crystal	symmetry	functional	specific heat capacity at room temperature [kJ/(kg K)]
ZnAl2Se4	I-4	r²SCAN	0.368
Ruddlesden-Popper Ba2ZrO4	-	r²SCAN	0.355
rhombohedral Sc3GaO6	R-3	r²SCAN	0.634
GaNbO4	C2/m	r²SCAN	0.494
Ca2Mn3O8	C2/m	r2SCAN+U	0.640
zircon-type LuVO4	I41/amd	r²SCAN	0.385